Computed values

At the DFT-r2SCAN level, W2MoGeSi5 in Cmmm shows a net magnetic moment of 0.00 μB per formula unit.

According to DFT-r2SCAN, Fe$_{4}$Ni$_{5}$Zn in P4/m, No. 83 has a magnetic moment per formula unit of 14.6 μB.

At the DFT-r2SCAN level, CuHgF4 in I4/mcm shows a magnetic moment of 0.00 μB per formula unit.

At the r2SCAN+U level, MgFeGe2O6 in C2/c shows a total magnetic moment per formula unit of 0.00 μB.

According to LDA+U, ZnCrF$_{6}$ in R$\bar{3}$, No. 148 (remark: doubtful: it relaxed to a cell whose proportions differ from the given one's by over 8%) has a net moment of 2.0 μB/formula unit.

According to DFT-r2SCAN, ThCr2Si2-type BaPd$_{2}$As$_{2}$ in I4/mmm, No. 139 has a net moment of 0.00 μB/formula unit.

According to DFT-PBE, NiAgCo$_{2}$ in P4mm, No. 99 (remark: another spin order may be lower) has a net magnetic moment per formula unit of 3.84 μB.

At the DFT-r2SCAN level, SrAg2SnO4 in P-1 shows a net moment of 0.00 μB per formula unit.

According to HSE06+D3, Sb$_{8}$Se$_{3}$S$_{9}$ in P$\bar{1}$, No. 2 has a net moment of 0.00 μB per formula unit.

At the DFT-r2SCAN level, TaVC$_{2}$ in R$\bar{3}$m, No. 166 shows a total magnetic moment of 0.00 μB/formula unit.

At the r2SCAN+rVV10 level, IrW$_{7}$Se$_{16}$ in Amm2, No. 38 shows a magnetic moment of 0.00 μB/formula unit.

According to DFT-r2SCAN, PdFeCo$_{6}$ in Cmmm, No. 65 (remark: another spin order may be lower) has a total spin moment of 14.48 μB/formula unit.

According to DFT-r2SCAN, NaZn$_{2}$ScO$_{4}$ in R$\bar{3}$m, No. 166 has a magnetic moment of 0.00 μB/formula unit.

According to DFT-r2SCAN, Mo$_{4}$Ni$_{6}$AlSi in R$\bar{3}$m, No. 166 (remark: the magnetic order is undecided) has a magnetic moment per formula unit of 2.24 μB.

According to r2SCAN+U, Cs$_{3}$V$_{7}$O$_{16}$ in P1, No. 1 has a net magnetic moment of 2.00 μB/formula unit.

According to r2SCAN+rVV10, CsLiTlAsO$_{4}$ in Cmc2$_{1}$, No. 36 has a net moment of 0.00 μB/formula unit.

At the DFT-r2SCAN level, Ir2CoAl in P4/mmm shows a net moment of 3.06 μB per formula unit.

According to DFT-r2SCAN, LiSr$_{2}$Bi$_{2}$O$_{6}$ in P2$_{1}$, No. 4 has a total spin moment per formula unit of 0.00 μB.

According to DFT-PBEsol, Ni$_{2}$Pt in P$\bar{3}$m1, No. 164 (remark: another spin order may be lower) has a net moment of 1.56 μB per formula unit.

At the r2SCAN+rVV10 level, LiZr$_{2}$Rh$_{2}$CuSn$_{2}$ in R3m, No. 160 shows a magnetic moment of 0.00 μB/formula unit.

At the DFT-r2SCAN level, MgHf$_{2}$Ta$_{2}$C$_{2}$ in P$\bar{3}$m1, No. 164 shows a total magnetic moment of 0.00 μB per formula unit.

According to DFT-r2SCAN, ZnTa2O6 in Pbcn has a total magnetic moment of 0.00 μB/formula unit.

At the r2SCAN+rVV10 level, Cs2Sr7 in P-3m1 shows a magnetic moment of 0.74 μB per formula unit.

At the r2SCANh level, Y(ClO4)Cl2 in I-4m2 shows a net moment of 0.00 μB per formula unit.

According to r2SCAN+rVV10, Li$_{3}$InBi$_{2}$ in P$\bar{3}$m1, No. 164 has a magnetic moment of 0.00 μB/formula unit.

According to DFT (LDA), CoC$_{4}$N$_{2}$H$_{4}$Br$_{2}$ in Cmmm, No. 65 (remark: another spin order may be lower) has a total spin moment per formula unit of 0.96 μB.

At the DFT-r2SCAN level, Rb$_{6}$PdGe$_{2}$ in R$\bar{3}$m, No. 166 shows a magnetic moment of 0.00 μB per formula unit.

At the r2SCAN+rVV10 level, InZrS$_{3}$Cl in P2$_{1}$/m, No. 11 shows a net moment per formula unit of 0.00 μB.

At the DFT-PBE level, Sb2TaOsO8 in I-4 (remark: doubtful; another spin order may be lower) shows a magnetic moment of 0.81 μB/formula unit.

According to DFT-r2SCAN, Hf$_{6}$ZrTi in P$\bar{6}$m2, No. 187 has a total magnetic moment of 0.00 μB per formula unit.

At the HSE06+D3 level, K2Se2O7 in C2/c shows a magnetic moment per formula unit of 0.00 μB.

According to DFT-PBEsol, Ru$_{3}$Co$_{6}$Cu$_{5}$ in P3m1, No. 156 (remark: another spin order may be lower) has a total spin moment of 7.58 μB/formula unit.